When Ba2YAg5S6 in C2/m is calculated with DFT (r2SCAN), the shear modulus G is 23.4 GPa, the E-modulus is 61.9 GPa, the Poisson ratio (ν) is 0.32, the mass density is 5.58 g/cm³, the bulk modulus under hydrostatic loading is 56.8 GPa and the universal anisotropy index A^U is 0.55.